Ir₂NiGe₄ in C2/m, monoclinic
functional: r²SCAN
volume of the conventional unit cell: 232.0 Å³
number of atoms in the cell: 14

BaO in P6₃/mmc, hexagonal
functional: r²SCAN
volume of the unit cell: 99.49 Å³
number of atoms in the cell: 4

Hf₂GeSi₃N₈ in Pm, monoclinic
functional: GGA-PBE
volume of the conventional unit cell (14 atoms): 179.7 Å³

PtRh₂ in I4/mmm, tetragonal
functional: PET-MAD-S 1.6 (machine-learned potential)
unit-cell volume: 85.67 Å³
number of formula units Z: 2